Formula, Symmetry, System, Method, Mixing enthalpy [meV/atom], Interaction parameter Ω [eV per shared site], Total spin moment per atom [μB/atom], Theoretical density [g/cm^3], Excess volume over the linear Vegard interpolation between end members [%]
Gd2Si0.5Ge0.5O5, P2_1/c, random solid solution, r²SCAN, 4.3, 0.138, 0.00, 6.93, 0.1